DFT results

tetragonal Ti2NiOsSb2 (space group I-42d) | r²SCAN | Ni quadrupolar coupling magnitude: 0.956 MHz | frequency of the uppermost Ni NQR line: 0.478 MHz | electric field gradient V_zz at Sb: 2.85 ×10²¹ V/m² | η_Q(Sb): 0.63 | Sb quadrupolar coupling magnitude: 37.4 MHz | frequency of the uppermost Sb NQR line: 10.5 MHz
CaFe2O4 (space group Pmmn) | r2SCAN+U | T_CW: 43 K; vs measured: CaFe2O4 (Pnma): Curie-Weiss temperature = -580 K